Within r2SCAN, Mo3RuV6 (#11) is found to have an E above hull of 14 meV/atom, an E_coh per atom of 5.33 eV/atom, an electronic density of states at the Fermi level N(E_F) of 0.61 per eV per atom, a γ_bare of 14.5 mJ/(mol K²) and a D_calc of 8.32 g/cm³.
CoScSn (#62) was studied in r2SCAN, where its E above hull equals 22 meV/atom, its E_coh per atom equals 4.46 eV/atom, its electronic density of states at the Fermi level N(E_F) equals 0.32 per eV per atom, its γ_bare equals 2.25 mJ/(mol K²), its D_calc equals 6.65 g/cm³ and its spin-orbit-corrected formation energy per atom equals -0.453 eV/atom.
CoMoNbTi (#216) was studied in r2SCAN, where its E above hull equals 107 meV/atom, its E_coh per atom equals 5.53 eV/atom, its electronic density of states at the Fermi level N(E_F) equals 0.42 per eV per atom, its γ_bare equals 3.96 mJ/(mol K²) and its D_calc equals 8.18 g/cm³.
ordered Hf0.25Ti0.75As (#156) was studied in r2SCAN, where its E above hull equals 2 meV/atom, its E_coh per atom equals 5.07 eV/atom, its electronic density of states at the Fermi level N(E_F) equals 0.43 per eV per atom, its γ_bare equals 2.04 mJ/(mol K²), its D_calc equals 7.20 g/cm³ and its spin-orbit-corrected formation energy per atom equals -1.081 eV/atom.
Within r2SCAN+rVV10, MnSe4Ti (#10) is found to have an E above hull of 27 meV/atom, an E_coh per atom of 4.17 eV/atom, an electronic density of states at the Fermi level N(E_F) of 0.31 per eV per atom, a γ_bare of 4.32 mJ/(mol K²) and a D_calc of 5.35 g/cm³.
AgCuY3 (#63) was studied in r2SCAN, where its E above hull equals 40 meV/atom, its E_coh per atom equals 4.01 eV/atom, its electronic density of states at the Fermi level N(E_F) equals 0.57 per eV per atom, its γ_bare equals 6.75 mJ/(mol K²) and its D_calc equals 5.91 g/cm³.
Within r2SCAN, Sc4ON3 (Pm-3m) is found to have an E above hull of 12 meV/atom, an E_coh per atom of 6.66 eV/atom, an electronic density of states at the Fermi level N(E_F) of 0.16 per eV per atom, a γ_bare of 3.12 mJ/(mol K²) and a D_calc of 4.40 g/cm³.
Zr2Ru5ZnB2 (P4/mbm) was studied in r2SCAN, where its E above hull equals 0.0 meV/atom, its E_coh per atom equals 6.24 eV/atom, its electronic density of states at the Fermi level N(E_F) equals 0.71 per eV per atom, its γ_bare equals 16.8 mJ/(mol K²) and its D_calc equals 9.67 g/cm³.
Within r2SCAN, C4SiV6 (#63) is found to have an E above hull of 43 meV/atom, an E_coh per atom of 6.36 eV/atom, an electronic density of states at the Fermi level N(E_F) of 0.51 per eV per atom, a γ_bare of 13.2 mJ/(mol K²) and a D_calc of 5.67 g/cm³.
Within r2SCAN, CoCu14In (Amm2) is found to have an E above hull of 70 meV/atom, an E_coh per atom of 3.79 eV/atom, an electronic density of states at the Fermi level N(E_F) of 0.31 per eV per atom, a γ_bare of 11.5 mJ/(mol K²) and a D_calc of 9.18 g/cm³.
Within r2SCAN, Ti6PtZn (Pm-3) is found to have an E above hull of 14 meV/atom, an E_coh per atom of 4.81 eV/atom, an electronic density of states at the Fermi level N(E_F) of 1.04 per eV per atom, a γ_bare of 19.60 mJ/(mol K²), a D_calc of 7.11 g/cm³ and a spin-orbit-corrected formation energy per atom of -0.404 eV/atom.
Sr2MnPt3Sb4 (P-4m2) was studied in r2SCAN, where its E above hull equals 57 meV/atom, its E_coh per atom equals 4.22 eV/atom, its electronic density of states at the Fermi level N(E_F) equals 0.31 per eV per atom, its γ_bare equals 7.3 mJ/(mol K²), its D_calc equals 9.15 g/cm³ and its spin-orbit-corrected formation energy per atom equals -0.792 eV/atom.